Formula; Space group; Theory; Result; observed
Zr8Al; I4/mmm; r2SCAN; "modulus of rigidity 39 GPa; modulus of elasticity 104 GPa"; -
Sc2Co5SnB2; P4/mbm; r2SCAN; "modulus of rigidity 108 GPa; modulus of elasticity 269 GPa; ν 0.25; ρ 7.40 g/cm3; bulk modulus (K) 177 GPa; universal anisotropy index (5G_V/GR + KV/KR − 6) 0.07"; -
CaCu5-type SrPt5; -; r2SCAN; "modulus of rigidity 74.5 GPa; modulus of elasticity 196 GPa; ν 0.31; ρ 15.7 g/cm3; bulk modulus (K) 173 GPa; universal anisotropy index (5G_V/GR + KV/KR − 6) 0.16"; density = 16.14 g/cm³ (Cu5Ca type)
Am6ZrO12; R-3; r2SCAN; "modulus of rigidity 65.6 GPa; modulus of elasticity 173 GPa; ν 0.32; ρ 10.4 g/cm3; bulk modulus (K) 158 GPa; universal anisotropy index (5G_V/GR + KV/KR − 6) 0.06"; -
Ca3InSb2N; Immm; r2SCAN+rVV10; "modulus of rigidity 30.5 GPa; modulus of elasticity 77.7 GPa; ν 0.27; ρ 4.77 g/cm3; bulk modulus (K) 57.0 GPa; universal anisotropy index (5G_V/GR + KV/KR − 6) 1.2"; -
DyCoC; P42/mmc; r2SCAN; "modulus of rigidity 67.8 GPa; modulus of elasticity 175 GPa; ν 0.29; ρ 8.53 g/cm3; bulk modulus (K) 137 GPa; universal anisotropy index (5G_V/GR + KV/KR − 6) 1.4"; -
chromium(II) oxide; Cccm; r2SCAN+U; "modulus of rigidity 38.8 GPa; modulus of elasticity 107 GPa; ν 0.38; ρ 4.80 g/cm3; bulk modulus (K) 140 GPa; universal anisotropy index (5G_V/GR + KV/KR − 6) 3.9"; -
Gd4Zr3O12; P-1; r2SCAN; "modulus of rigidity 77 GPa; modulus of elasticity 201 GPa"; -